r2SCAN+D4 gives Bi8O8TeSe3 (C2/m, monoclinic) a conventional cell volume (40 atoms) of 753.1 Å³. LDA predicts that CdI2-type HfS2 has a volume of the conventional unit cell of 62.16 Å³ and a number of formula units Z of 1. SCAN gives Sn2GePb (Pmm2, orthorhombic) a conventional cell volume of 133.6 Å³ and a number of atoms in the cell of 4. MACE-MPA-0 (machine-learned potential) predicts that WSiO4 (I-4m2, tetragonal) has a conventional cell volume of 138.9 Å³ and a number of atoms in the cell of 12. r2SCAN gives Fe2Au4Pd3 (C2/m, monoclinic) a volume of the conventional unit cell (18 atoms) of 280.6 Å³. vdW-DF-cx gives CuCrO2 (R-3m) a conventional cell volume (hexagonal axes) of 127.1 Å³, a number of formula units Z of 3 and a volume per atom of 10.59 Å³. PET-OMat-S (machine-learned potential) predicts that V2Mn (P-3m1) has a conventional cell volume (6 atoms) of 73.81 Å³. r2SCAN gives Ba3HfO5 (P4/ncc, tetragonal) a cell volume (Z = 4) of 704.9 Å³ and a volume per atom of 19.58 Å³. SevenNet-l3i5 (machine-learned potential) predicts that ordered Hf0.25Zr0.75S2 (P1, triclinic) has a conventional cell volume (12 atoms) of 242.9 Å³. HSE06 predicts that HfV6Mn2 (C2/m, monoclinic) has a cell volume V (Z = 2) of 239.0 Å³. r2SCAN+D4 gives CdHgS2 (R3m, rhombohedral) a unit-cell volume (hexagonal axes) of 304.9 Å³ and a number of formula units Z of 3. rev-vdW-DF2 predicts that Zn8S7Se (Fmm2, orthorhombic) has a unit cell volume of 1216 Å³ and a number of formula units Z of 4.